Computed values

HSE06 hybrid DFT predicts that the W-Ta compound W2Ta (Cmmm) has a unit cell volume of 196.8 Å³ and a number of atoms in the cell of 12.
r2SCAN meta-GGA predicts that ordered SrBr0.25Cl1.75 (P-43m) has a volume of the conventional unit cell (12 atoms) of 350.2 Å³.
PET-OMat-S (machine-learned potential) gives cesium tin(IV) iodide (Fm-3m) a unit-cell volume (36 atoms) of 1753 Å³.
r2SCAN meta-GGA gives W3TiSi8 (tungsten titanium silicide) (P4/mmm) a cell volume (12 atoms) of 162.3 Å³ and a volume per atom of 13.53 Å³.
DFT (PBE) predicts that the Sc-Au compound ScAu4 (I4/m) has a unit cell volume of 181.2 Å³ and a number of atoms in the cell of 10.
PET-MAD-S 1.6 (machine-learned potential) predicts that Ag3AsSe4 (P-43m) has a volume of the conventional unit cell of 210.0 Å³, a number of atoms in the cell of 8 and a volume per atom of 26.25 Å³.
r2SCAN meta-GGA predicts that Sr2RuZnO6 (I4/m) has a unit cell volume of 244.3 Å³, a number of formula units Z of 2 and a volume per atom of 12.21 Å³.
r2SCAN meta-GGA gives stannite CuZn2GaSe4 (I-42m) a unit cell volume (Z = 2) of 356.0 Å³ and a volume per atom of 22.25 Å³.